Compound; Space group; Case; Functional; Remark; Magnetization M [μB/atom]
La-Fe-Sn compound La₂FeSn₂; C2/m; -; r²SCAN; -; 0.0
Ti-V-Ru compound Ti₂V₂Ru; I4/mmm; -; r²SCAN; -; 0.0
Ba₄La₄Cu₄O₉(BO₃)₃; Pmm2; -; r2SCAN+U; -; 0.0
CmO₂; Fm-3m; -1.5% equibiaxial strain in (111), other strain components zero; PBEsol+U; -; 2.0
Bi2O(SeO3)Se; C2/m; -; r2SCAN+rVV10; -; 0.0
C15 HfZn₂; -; -; r²SCAN; -; 0.3
DyNi2P2; I4/mmm; (100) surface, 3.8 Å film; r²SCAN; doubtful: the cell isn't fully relaxed; 0.9
Cu₈AlGe (copper aluminum germanide); P2₁; -; r²SCAN; -; 0.0
fcc cobalt monohydride; -; -; r²SCAN; -; 0.0
Eu2Co3RuSi4; C222; +3% uniaxial strain along [010], other dimensions held; GGA-PBEsol; -; 1.4
Sc-V-Fe compound ScVFe₂; P4/mmm; -; r²SCAN; -; 0.5
CoNi2; P21/m; -; r²SCAN; -; 1.1
Ca6C3N2; Ibca; -; HSE; -; 0.0
Cu-Fe-Bi compound CuFeBi; P4/nmm; +1.6% uniaxial strain parallel to [001]; LDA; -; 0.8
Zr4MoZn3; P4/mmm; -; r²SCAN; -; 0.0
Mn-Fe-Sn compound MnFe₂Sn₃; Cmmm; -; r²SCAN; -; 1.3